DFT results

formula	symmetry	system	functional	remark	result
NiGa2S4	P-3m1	-	r2SCAN+rVV10 shifted to the HSE06 gap	-	calculated onset above band gap 0.54 eV; onset of direct absorption at 10 per μm 2.96 eV; direct absorption at 589 nm 0.029 per μm; efficiency of an ideal solar cell 0.5 μm thick by direct absorption 9.5 %
Sn2Cu	Pnma, #62	-	r2SCAN meta-GGA	-	formation energy 0.12 eV/atom
Fe7CoSr8O24	Pm-3m, #221	-	r2SCAN+U	-	states at the Fermi level 0.12 per eV per atom
amorphous Al0.8Hf0.2O1.6/4H-SiC interface	-	-	r2SCAN with hybrid band edges	a learned potential made the glass	hole barrier 2.717 eV
Au2SO3	P2_1/c, #14	-	r2SCAN meta-GGA	doubtful	electron effective mass 1.23 m_e
Bi2O2Se	I4/mmm	+0.75% shear strain between [001] and [100]	HSE06 hybrid DFT	-	calculated smallest direct gap 2.184 eV; energy relative to the unstrained cell 0.041 meV/atom; shear stress 0.083 GPa
AgNb2Ta3	P4/mmm, #123	-	HSE06 hybrid DFT	-	formation energy 0.15 eV/atom
bcc W(110) on ZnSe(110)	-	-	r2SCAN+rVV10	-	shortest distance across 2.56 Å; interface dipole 0.70 eV
SnHgSe	P3m1, #156	-	HSE06 hybrid DFT	-	formation energy -0.22 eV/atom
ZrSiPo	P4/nmm, #129	-	HSE06 hybrid DFT	-	formation energy -0.75 eV/atom
La2Ir4SnAs3	P-4m2	-	r2SCAN meta-GGA	-	interband ε2 (3 eV) 13; interband ε2 (5 eV) 11
HfN(100)/MgO(100) interface	-	-	r2SCAN+rVV10 with HSE06 band edges	this method failed a lab check: a barrier's change between two metals on one substrate	electron barrier 1.89 eV; hole barrier 4.80 eV